Computed values

According to harmonic phonons (r²SCAN+U+rVV10, with PBEsol+U's Born charges), CoTeO3 (space group R-3) has a ratio of the lowest phonon gap's upper edge to its lower (1 if there is no gap) by r2SCAN+U of 1.08, a zero-point energy by r2SCAN+U of 61.5 meV per atom, a vibrational entropy at 298 K by r2SCAN+U of 112.0 J/(mol K) and a harmonic heat capacity at 298 K by r2SCAN+U of 98.0 J/(mol K).
According to harmonic phonons (r²SCAN+U, with PBEsol+U's Born charges), MnAl2O4 spinel (space group Fd-3m) (element: Al) has a ratio of the lowest phonon gap's upper edge to its lower (1 if there is no gap) by r2SCAN+U of 1, a zero-point energy by r2SCAN+U of 81.6 meV per atom, a vibrational entropy at 298 K by r2SCAN+U of 93.8 J/(mol K), a harmonic heat capacity at 298 K by r2SCAN+U of 120.4 J/(mol K), a mean frequency of Al's vibrations by r2SCAN+U of 415 cm⁻¹ and a mean force constant of Al by r2SCAN+U of 309 N/m. Experiment gives it a standard entropy of 103.8 J/(mol K) (cubic, 298 K) and a heat capacity of 30.2 cal/(mol K) (spinel, 298 K).
At the harmonic phonons (r²SCAN+U, with PBEsol+U's Born charges) level, SrMn2(PO4)2 (space group P-1) shows a ratio of the lowest phonon gap's upper edge to its lower (1 if there is no gap) by r2SCAN+U of 1.17, a zero-point energy by r2SCAN+U of 81.6 meV per atom, a vibrational entropy at 298 K by r2SCAN+U of 256 J/(mol K) and a harmonic heat capacity at 298 K by r2SCAN+U of 225 J/(mol K).
According to harmonic phonons (r²SCAN+U, with PBEsol+U's Born charges), double perovskite Ba2NiMoO6 (space group Fm-3m) has a ratio of the lowest phonon gap's upper edge to its lower (1 if there is no gap) by r2SCAN+U of 1.07, a zero-point energy by r2SCAN+U of 58.1 meV per atom, a vibrational entropy at 298 K by r2SCAN+U of 223 J/(mol K), a harmonic heat capacity at 298 K by r2SCAN+U of 201 J/(mol K) and a frequency of the octahedra's tilt (negative if imaginary) by r2SCAN+U of 150 cm⁻¹.
According to harmonic phonons (r²SCAN+U, with PBEsol+U's Born charges), Fe2O3 (space group C2/c) (element: Fe) has a ratio of the lowest phonon gap's upper edge to its lower (1 if there is no gap) by r2SCAN+U of 1.03, a zero-point energy by r2SCAN+U of 68.1 meV per atom, a vibrational entropy at 298 K by r2SCAN+U of 89.0 J/(mol K), a harmonic heat capacity at 298 K by r2SCAN+U of 94.5 J/(mol K), a mean frequency of Fe's vibrations by r2SCAN+U of 257 cm⁻¹ and a mean force constant of Fe by r2SCAN+U of 279 N/m. In experiments on Fe2O3 (hematite, R-3c), the standard entropy is 87.4 J/(mol K) (298 K, internally consistent dataset, optimised value). In experiments on Fe2O3 (α, hematite, R-3c), the heat capacity is 103.8 J/(mol K) (298.15 K).
According to r²SCAN+U, harmonic, Cd3MnO4 (space group I4/mmm) (element: O) has a ratio of the lowest phonon gap's upper edge to its lower (1 if there is no gap) by r2SCAN+U of 1, a zero-point energy by r2SCAN+U of 43.2 meV per atom, a vibrational entropy at 298 K by r2SCAN+U of 220.0 J/(mol K), a mean frequency of O's phonons by r2SCAN+U of 323 cm⁻¹, a mean force constant of O by r2SCAN+U of 108 N/m and a root-mean-square displacement of O along one axis at 0 K by r2SCAN+U of 0.0615 Å.
At the r²SCAN+U, harmonic level, K2Ti4O9 (space group C2/c) shows a ratio of the lowest phonon gap's upper edge to its lower (1 if there is no gap) by r2SCAN+U of 1.07, a zero-point energy by r2SCAN+U of 67.7 meV per atom and a vibrational entropy at 298 K by r2SCAN+U of 291 J/(mol K).
At the r²SCAN+U, harmonic level, Mg3WO6 (space group R3) shows a ratio of the lowest phonon gap's upper edge to its lower (1 if there is no gap) by r2SCAN+U of 1.19, a zero-point energy by r2SCAN+U of 74.0 meV per atom, a vibrational entropy at 298 K by r2SCAN+U of 159 J/(mol K) and a harmonic heat capacity per volume at 298 K by r2SCAN+U of 2.88 MJ/(m³·K).